In3Sn4 (space group I4/mmm) by r2SCAN => E$_{hull}$ 135 meV/atom, atomisation energy per atom 2.76 eV/atom, total DOS at the Fermi energy 0.48 per eV per atom, unenhanced Sommerfeld coefficient γ 7.84 mJ/(mol K²), density 7.19 g/cm^3, formation energy E$_f$ calculated with spin–orbit coupling (SOC) 0.139 eV/atom
Ba$_4$Co$_6$F$_{19}$ (space group C2, #5) by r2SCAN+U => isochoric molar heat capacity at 50 K 139 J/(mol K), isochoric molar heat capacity at 100 K 351 J/(mol K), isochoric molar heat capacity at 200 K 568 J/(mol K), isochoric molar heat capacity at 298 K 644 J/(mol K), isochoric molar heat capacity at 600 K 702 J/(mol K), isochoric molar heat capacity at 1000 K 716 J/(mol K)
RhAsP (space group P21/c) by r2SCAN => isochoric molar heat capacity at 50 K 8.4 J/(mol K), isochoric molar heat capacity at 100 K 31.2 J/(mol K), isochoric molar heat capacity at 200 K 56.4 J/(mol K), isochoric molar heat capacity at 298 K 65.4 J/(mol K), isochoric molar heat capacity at 600 K 72.3 J/(mol K), isochoric molar heat capacity at 1000 K 73.8 J/(mol K)
CuMnIn$_2$Te$_4$ (space group I-42m, #121) by r2SCAN+rVV10 => isochoric molar heat capacity at 50 K 103.2 J/(mol K), isochoric molar heat capacity at 100 K 160.0 J/(mol K), isochoric molar heat capacity at 200 K 188.0 J/(mol K), isochoric molar heat capacity at 298 K 194.4 J/(mol K), isochoric molar heat capacity at 600 K 198.4 J/(mol K), isochoric molar heat capacity at 1000 K 199.2 J/(mol K)
CaBAsO5 (space group P31) by r2SCAN, harmonic, at constant volume => r²SCAN-calculated harmonic lattice heat capacity C$_v$ at 298 K 130.4 J/(mol K)
RbCrTeO$_6$ (space group P312, #149), external pressure of 5 GPa by PBEsol+DMFT => Sommerfeld coefficient 43.227 mJ/(mol K²)
PbCeCuS$_4$ (space group P2$_1$/m, #11) by r2SCAN => E$_{hull}$ 48 meV/atom, atomisation energy per atom 4.33 eV/atom, total DOS at the Fermi energy 0.37 per eV per atom, unenhanced Sommerfeld coefficient γ 6.09 mJ/(mol K²), density 5.92 g/cm^3, formation energy E$_f$ calculated with spin–orbit coupling (SOC) -1.080 eV/atom
Ba$_3$Sn$_2$Ge$_4$ (space group C2/m, #12) by r2SCAN => E$_{hull}$ 28 meV/atom, atomisation energy per atom 3.75 eV/atom, total DOS at the Fermi energy 0.06 per eV per atom, unenhanced Sommerfeld coefficient γ 1.26 mJ/(mol K²), density 5.66 g/cm^3, formation energy E$_f$ calculated with spin–orbit coupling (SOC) -0.625 eV/atom